## 12-monolayer aluminum nitride film sandwiched between TiC and −1%-strained GaN with indium in channel plane 3
LDA results
remark: planes in order from the GaN
two-dimensional carrier density n2D: 18.1 10¹²/cm²
average ΦB: 2.35 eV
lowest buckling distance among the nitride planes: 0.56 Å
depth of the 2DEG: 5.54 Å
subband splitting energy: 1.06 eV

## α-Li₂O, -1% biaxial strain in the (001) plane
GGA-PBEsol results
remark: doubtful
average κL at 300 K: 22.29 W m⁻¹ K⁻¹
κ_lat ⊥ c at 300 K: 22.08 W m⁻¹ K⁻¹
mean phonon thermal conductivity κph at 300 K, excluding phonon-isotope scattering: 23.07 W m⁻¹ K⁻¹

## TlGeS [P3̄m1]
r2SCAN+rVV10 results
enthalpy of formation: -0.28 eV per atom

## Zr4Fe4Si7 [I4/mmm]
r2SCAN meta-GGA results
ρ_calc: 6.07 g/cm3
DOS at the Fermi level: 0.45 per eV per atom

## TiSiO₄ [I4̄m2]
rigid-ion Morse (force field) results
softest optical mode frequency at q = 0 (negative if unstable): 81.09 cm⁻¹

## ScOCl [Pmmn]
r2SCAN+D4 results
conduction-band density of states effective mass: 4.25 m₀
smallest vertical gap to the next band up among states near the conduction band edge: 0.08 eV
electron effective mass in the lightest direction: 0.86 m₀
splitting between the lowest and next conduction bands at the conduction band minimum: 0.14 eV
DOS effective mass md* for holes: 4.14 m₀
smallest energy separation to the next band among states near the valence band maximum: 0.00 eV

## Au on Pd(100) (substrate temperature 290 K, deposition rate 0.003 ML/s)
PBE hop and exchange barriers with kinetic Monte Carlo results
fraction of atoms incorporated into the seed layer by exchange: 0.0 %

## CuAlO₂ containing 10^19.85 Mg atoms/cm³, grown at 1080 °C, anion richness 0.85 (0 = anion-poor, 1 = anion-rich) and copper share 1
HSE06 defect energies in mass-action equilibrium results
log10 hole carrier concentration (cm-3): 17.41
decimal logarithm of the compensation charge density in cm⁻³: 13.26
thermodynamic supersaturation: -0.0928 eV